r2SCAN meta-GGA gives V₆FePt (space group Amm2, orthorhombic) a nearest neighbours (V–Fe) of 2.51 Å, a nearest neighbours (V–V) of 2.52 Å and a nearest neighbours (V–Pt) of 2.60 Å.

r2SCAN meta-GGA predicts that FeNiP₄ (space group P2/m, monoclinic) has a nearest neighbours (Fe–P) of 2.21 Å, a nearest neighbours (P–P) of 2.21 Å and a nearest neighbours (Ni–P) of 2.27 Å.

r²SCAN+rVV10 gives Rb₃KU₂Te₆ (space group C2/m, monoclinic) a nearest neighbours (U–Te) of 2.92 Å, a nearest neighbours (K–Te) of 3.42 Å and a nearest neighbours (Rb–Te) of 3.51 Å.

r²SCAN+U predicts that MgCo₂SbO₆ (space group R3, rhombohedral) has a nearest neighbours (Co–O) of 1.94 Å, a nearest neighbours (Sb–O) of 1.98 Å and a nearest neighbours (Mg–O) of 2.03 Å.

r2SCAN meta-GGA gives Ac₃Al₂RhO₉ (space group P-3m1, trigonal) a nearest neighbours (Al–O) of 1.91 Å, a nearest neighbours (Rh–O) of 2.03 Å and a nearest neighbours (Ac–O) of 2.75 Å.

r2SCAN meta-GGA predicts that MnCoB₂ (space group P2₁/m, monoclinic) has a nearest neighbours (B–B) of 1.79 Å, a nearest neighbours (Co–B) of 2.11 Å and a nearest neighbours (Mn–B) of 2.12 Å.

r2SCAN meta-GGA predicts that Mg₄AuZn₃ (space group R-3m, rhombohedral) has a nearest neighbours (Mg–Au) of 2.79 Å and a nearest neighbours (Mg–Zn) of 2.79 Å.

r2SCAN meta-GGA predicts that Y2AlGe2 (space group Immm) has a nearest neighbours (Ge–Ge) of 2.60 Å, a nearest neighbours (Al–Ge) of 2.66 Å and a nearest neighbours (Y–Ge) of 3.03 Å.

r²SCAN+rVV10 predicts that RbYCdCl₆ (space group P-31c, trigonal) has a nearest neighbours (Cd–Cl) of 2.63 Å, a nearest neighbours (Y–Cl) of 2.64 Å and a nearest neighbours (Rb–Cl) of 3.24 Å.

r2SCAN meta-GGA gives BaSr₂PdO₅ (space group Immm, orthorhombic) a nearest neighbours (Pd–O) of 1.97 Å, a nearest neighbours (Sr–O) of 2.46 Å and a nearest neighbours (Ba–O) of 2.93 Å.

r2SCAN meta-GGA gives BaZnMo₂O₈ (space group P-3m1, trigonal) a nearest neighbours (Mo–O) of 1.75 Å, a nearest neighbours (Zn–O) of 2.06 Å and a nearest neighbours (Ba–O) of 2.79 Å.

r²SCAN+rVV10 gives Rb₆I₃Br₂Cl (space group C2/m, monoclinic) a nearest neighbours (Rb–Cl) of 3.34 Å, a nearest neighbours (Rb–Br) of 3.43 Å and a nearest neighbours (Rb–I) of 3.60 Å.